According to DFT-r2SCAN, Zr₄Zn₂C in Fd3̄m, No. 227 has a shear modulus of 58.2 GPa, a Young's modulus of 152 GPa, a Poisson ratio of 0.31, a density of 6.82 g/cm³, a hydrostatic bulk modulus of 130 GPa and a universal anisotropy index of 0.09.